{"formula": "CsSeO3F", "sg": "P21/c", "xc": "HSE06 hybrid DFT", "calculated band gap [eV]": 5.81}
{"formula": "tetragonal BaHfOS₂", "sg": "No. 123", "xc": "r2SCAN meta-GGA", "bulk over shear modulus": 1.56, "longitudinal sound speed [km/s]": 5.49, "transverse sound speed [km/s]": 3.23, "mean sound speed [km/s]": 3.58, "Debye temperature [K]": 384, "minimum lattice thermal conductivity [W/(m K)]": 0.86}
{"formula": "monoclinic C₆H₆LiNO₄", "sg": "No. 14", "xc": "r2SCAN+rVV10", "elastic constant (C11) [GPa]": 30.6, "elastic constant (C12) [GPa]": 19.7, "elastic constant (C13) [GPa]": 26.7, "elastic constant (C22) [GPa]": 41.2, "elastic constant (C23) [GPa]": 20.1, "elastic constant (C33) [GPa]": 43.1}
{"formula": "Al2(B3O7)(OH)", "sg": "Pnma", "case": "(011) surface, ending in Al over H", "xc": "r2SCAN meta-GGA", "outer atoms move out from slab middle (Al) [Å]": -1.11}